When Co2TaSe3 (space group P21/m) is calculated with r²SCAN+rVV10, the ΔE_hull is 75 meV atom⁻¹, the cohesive energy is 4.91 eV per atom, the electronic density of states at the Fermi level N(E_F) is 0.04 per eV per atom, the band value of the electronic specific heat coefficient is 0.60 mJ/(mol K²), the crystal density is 7.54 g/cc and the spin-orbit-corrected formation energy per atom is -0.501 eV per atom.

When W10O3N15 (space group Cm) is calculated with a learned potential, quasi-harmonic to first order, at constant pressure, on a structure that the potential relaxed and DFT didn't, the constant-pressure heat capacity at 300 K from a machine-learning potential is 448 J/(mol K).

When Zr8Co4SnSb3 (space group Cm) is calculated with PBEsol+DMFT, the Sommerfeld constant is 32.56 mJ/(mol K²).

We ran r2SCAN meta-GGA on MnIn2Cr2S6 (space group C2/m) and found that its constant-volume heat capacity at 50 K is 64 J/(mol K), its constant-volume heat capacity at 100 K is 157 J/(mol K), its constant-volume heat capacity at 200 K is 233 J/(mol K), its constant-volume heat capacity at 298 K is 254 J/(mol K), its constant-volume heat capacity at 600 K is 270 J/(mol K) and its constant-volume heat capacity at 1000 K is 273 J/(mol K).

We ran r2SCAN meta-GGA on BaY2S3 (space group P-3m1) and found that its ΔE_hull is 19 meV atom⁻¹, its cohesive energy is 5.49 eV per atom, its electronic density of states at the Fermi level N(E_F) is 0.35 per eV per atom, its band value of the electronic specific heat coefficient is 4.98 mJ/(mol K²) and its crystal density is 4.70 g/cc.

We ran r2SCAN meta-GGA on SrAgAs (space group P63/mmc) and found that its S_vib(50 K) is 20.4 J/(mol K), its S_vib(100 K) is 54.3 J/(mol K), its S_vib(200 K) is 99.9 J/(mol K), its S_vib(298 K) is 128.7 J/(mol K), its S_vib(600 K) is 180.0 J/(mol K) and its S_vib(1000 K) is 218.1 J/(mol K).

When Co3Al5 (space group Cmmm) is calculated with PBEsol+DMFT, the Sommerfeld constant is 15.168 mJ/(mol K²).

When Ta3Ru8Al5 (space group Pm-3m) is calculated with r²SCAN, harmonic, the high-to-low edge ratio of the lowest-lying vibrational band gap at the r2SCAN level (1 if no gap opens) is 1.14, the phonon zero-point energy computed with the r2SCAN functional is 41.2 meV atom⁻¹ and the phonon entropy at 298 K calculated with r2SCAN is 419 J/(mol K).

When Y2Fe3Al (space group R-3m) is calculated with PBEsol+DMFT, the Sommerfeld constant is 149.34 mJ/(mol K²).

When Ca3Ni6Sb5 (space group Pmmn) is calculated with r2SCAN meta-GGA, the ΔE_hull is 7 meV atom⁻¹, the cohesive energy is 3.90 eV per atom, the electronic density of states at the Fermi level N(E_F) is 0.59 per eV per atom, the band value of the electronic specific heat coefficient is 19.3 mJ/(mol K²), the crystal density is 6.67 g/cc and the spin-orbit-corrected formation energy per atom is -0.544 eV per atom.

When Ca2Zn3Al (space group Cm) is calculated with r2SCAN meta-GGA, the ΔE_hull is 0.0 meV atom⁻¹, the cohesive energy is 2.36 eV per atom, the electronic density of states at the Fermi level N(E_F) is 0.38 per eV per atom, the band value of the electronic specific heat coefficient is 5.40 mJ/(mol K²) and the crystal density is 3.97 g/cc.

We ran r2SCAN meta-GGA on B19 VPt (space group Pmma) and found that its lowest optical-branch frequency at the BZ center (negative for an imaginary mode) is 81.70 1/cm, its linear CTE α_avg (300 K) is 8.656 ppm/K, its Grüneisen coefficient at a temperature of 300 K is 2.373, its C_p(300 K) is 49.14 J/(mol K) and its S(298.15 K) is 65.76 J/(mol K).

We ran r2SCAN meta-GGA on MnZn4 (space group C2/m) and found that its ΔE_hull is 42 meV atom⁻¹, its cohesive energy is 1.86 eV per atom, its electronic density of states at the Fermi level N(E_F) is 0.31 per eV per atom, its band value of the electronic specific heat coefficient is 3.70 mJ/(mol K²) and its crystal density is 7.45 g/cc.

We ran r2SCAN meta-GGA on Sr2NF (space group Fd-3m) and found that its S_vib(50 K) is 10.4 J/(mol K), its S_vib(100 K) is 39.2 J/(mol K), its S_vib(200 K) is 88.8 J/(mol K), its S_vib(298 K) is 124.0 J/(mol K), its S_vib(600 K) is 190.4 J/(mol K) and its S_vib(1000 K) is 240.4 J/(mol K).

When BaNiO3 (space group Pm-3m) is calculated with PBEsol+DMFT, the Sommerfeld constant is 5.395 mJ/(mol K²).

When Ti2Pd9Sb (space group P4/mmm) is calculated with r2SCAN meta-GGA, the ΔE_hull is 22 meV atom⁻¹, the cohesive energy is 4.63 eV per atom, the electronic density of states at the Fermi level N(E_F) is 0.40 per eV per atom, the band value of the electronic specific heat coefficient is 11.3 mJ/(mol K²), the crystal density is 10.66 g/cc and the spin-orbit-corrected formation energy per atom is -0.557 eV per atom.

When Y5GeSe4 (space group Immm) is calculated with r2SCAN meta-GGA, the ΔE_hull is 19 meV atom⁻¹, the cohesive energy is 5.35 eV per atom, the electronic density of states at the Fermi level N(E_F) is 0.38 per eV per atom, the band value of the electronic specific heat coefficient is 8.9 mJ/(mol K²) and the crystal density is 5.69 g/cc.

When L12 ScPt3 (space group Pm-3m) is calculated with a learned potential, harmonic, at constant volume, on a structure that the potential relaxed and DFT didn't, the constant-volume heat capacity C_V at 298 K (MLIP, harmonic approximation) is 94.4 J/(mol K).

When Pr11Ni4In9 (space group Cmmm) is calculated with r2SCAN meta-GGA, the ΔE_hull is 0.0 meV atom⁻¹, the electronic density of states at the Fermi level N(E_F) is 0.59 per eV per atom, the band value of the electronic specific heat coefficient is 33.6 mJ/(mol K²) and the crystal density is 7.41 g/cc.

We ran r²SCAN+rVV10 on Y5Sb2Te2 (space group Cmce) and found that its ΔE_hull is 85 meV atom⁻¹, its cohesive energy is 4.87 eV per atom, its electronic density of states at the Fermi level N(E_F) is 0.68 per eV per atom, its band value of the electronic specific heat coefficient is 14.31 mJ/(mol K²), its crystal density is 6.29 g/cc and its spin-orbit-corrected formation energy per atom is -1.278 eV per atom.

When a nickel(II) telluride(1 0 0) slab (NiTe) (space group I4/m) (9.0-Å-thick slab) is calculated with PBEsol+DMFT, the Sommerfeld constant is 4.314 mJ/(mol K²).

We ran r2SCAN meta-GGA on LaYMo2C3 (space group Cm) and found that its ΔE_hull is 47 meV atom⁻¹, its cohesive energy is 6.34 eV per atom, its electronic density of states at the Fermi level N(E_F) is 0.49 per eV per atom, its band value of the electronic specific heat coefficient is 8.12 mJ/(mol K²) and its crystal density is 6.80 g/cc.

When V6RuPd (space group Pm-3) is calculated with PBEsol+DMFT, the Sommerfeld constant is 18.360 mJ/(mol K²).

We ran r2SCAN meta-GGA on Sc3Mg3Zn2 (space group R3m) and found that its ΔE_hull is 64 meV atom⁻¹, its cohesive energy is 2.68 eV per atom, its electronic density of states at the Fermi level N(E_F) is 0.65 per eV per atom, its band value of the electronic specific heat coefficient is 12.16 mJ/(mol K²) and its crystal density is 3.48 g/cc.